Calculated properties

orthorhombic Cs2Mn3Te4 in Ibam, no. 72, (011)-oriented surface, Mn termination above Te, from the bulk band edges | r²SCAN+rVV10 | surface electron affinity: 3.37 eV
tetragonal CaGeInPt2 in P4/nmm, no. 129 | r2SCAN meta-GGA | C_abs/V of a small sphere in water (400–700 nm): 29 μm²/μm³ | C_abs/V of a small sphere in water (700–1350 nm): 6.1 μm²/μm³
tetragonal Al4Cu4Mo3V in I4mm, no. 107, at 16 GPa | MACE-MPA-0 (machine-learned potential) | lowest zone-center optical phonon frequency (negative if imaginary): -35.89 cm-1
tetragonal AgHf2Pd2 in P4/mbm, no. 127 | r2SCAN meta-GGA (remark: metallic, and in good metals electrons carry most of the heat) | bulk modulus divided by modulus of rigidity: 3.05 | longitudinal sound velocity: 4.13 km s⁻¹ | sound velocity v_T (shear mode): 1.97 km s⁻¹ | v_m: 2.22 km s⁻¹ | Debye temperature: 250 K | κ_L,min: 0.65 W m-1 K-1
monoclinic BaF10Hf2 in C2/c, no. 15 | r2SCAN meta-GGA | Hf–F nearest-neighbor distance: 1.96 Å | Ba–F nearest-neighbor distance: 2.68 Å
orthorhombic Ge6MoV2 in C222, no. 21 | MACE-MPA-0 (machine-learned potential) | volume: 14.9 Å³ per atom
orthorhombic ordered Mg0.2Zn0.8S0.8Se0.2 in Imm2, no. 44, (100)-oriented surface, 3.9 Å film | HSE06 hybrid DFT | mean nearest-neighbor separation: 2.282 Å | slab thickness d between the centres of the outermost atoms: 2.959 Å | shortest interatomic distance: 2.245 Å
Yb2Ga in Pnma | r2SCAN meta-GGA | V_zz(Ga): 3.80 ×10²¹ V/m² | asymmetry parameter η of the Ga EFG tensor: 0.69 | Ga NQCC (absolute value): 15.7 MHz | highest ν_NQR(Ga): 8.46 MHz
Pd2Bi in Cmcm | r2SCAN meta-GGA | DOS at the Fermi level: 0.50 per eV per atom
orthorhombic CaCu6Zn6 in Immm, no. 71 | r2SCAN meta-GGA | DOS at the Fermi level: 0.30 per eV per atom
In4BiTe2 in I41/amd | r²SCAN+rVV10 | Bi NQCC (absolute value): 309 MHz | highest ν_NQR(Bi): 51.5 MHz | V_zz(Te): 19.0 ×10²¹ V/m² | asymmetry parameter η of the Te EFG tensor: 0.24
orthorhombic Al6NiPd5 in Immm, no. 71 | r2SCAN meta-GGA | λ at the reflectance dip: 520 nm | dip reflectance: 24 %